Computed values

Calculations on orthorhombic La2PdSi [No. 38] with r2SCAN yield a convex hull distance ΔE_hull of 25 meV per atom, a cohesive energy E_c of 4.97 eV/atom, a total DOS at the Fermi energy of 0.48 per eV per atom, a band-structure Sommerfeld coefficient γ_band of 4.56 mJ/(mol K²) and a density ρ of 6.51 g/cm^3.

Calculations on orthorhombic AsS5Y7 [No. 63] with r2SCAN yield a convex hull distance ΔE_hull of 33 meV per atom, a cohesive energy E_c of 5.58 eV/atom, a total DOS at the Fermi energy of 0.45 per eV per atom, a band-structure Sommerfeld coefficient γ_band of 13.8 mJ/(mol K²) and a density ρ of 4.90 g/cm^3.

Calculations on La2NiIr3Ga4 [P-4m2] with r2SCAN yield a convex hull distance ΔE_hull of 18 meV per atom, a cohesive energy E_c of 5.27 eV/atom, a total DOS at the Fermi energy of 0.54 per eV per atom, a band-structure Sommerfeld coefficient γ_band of 12.8 mJ/(mol K²), a density ρ of 10.64 g/cm^3 and an E_form (SOC) of -0.738 eV/atom.

With r2SCAN, we obtain for CdIrAsO6 [P-31c] a convex hull distance ΔE_hull of 49 meV per atom, a cohesive energy E_c of 4.26 eV/atom, a total DOS at the Fermi energy of 0.17 per eV per atom, a band-structure Sommerfeld coefficient γ_band of 3.69 mJ/(mol K²), a density ρ of 7.49 g/cm^3 and an E_form (SOC) of -1.151 eV/atom.